DFT results

compound	case	theory	thermopower at n = 10¹⁹ cm⁻³ and T = 900 K with a scattering rate proportional to the density of states [μV/K]	S (p = 10¹⁹ cm⁻³, T = 900 K, 1/τ ∝ DOS) [μV/K]
wurtzite-derived Zn3MoN4	temperature: 900, bands: hse06, doping: 19	Boltzmann transport with scattering in proportion to the density of states (r2SCAN's bands fitted to HSE06's, with spin-orbit coupling)	-572	433